DFT results

amorphous SiO2/largely crystalline HfO2 with an oxide layer of 75% Sn and 25% Nd by r²SCAN with HSE06's opening (remark: a learned potential made the glass; 4f levels left out) => calculated slab gap 3.782 eV